Se2O3F2 (P-1, #2); r2SCAN+rVV10; volume of the conventional unit cell 201.6 Å³; number of atoms in the cell 14
Th4O4SeS3 (I4mm, #107); DFT (PBEsol); volume of the unit cell (Z = 2) 423.2 Å³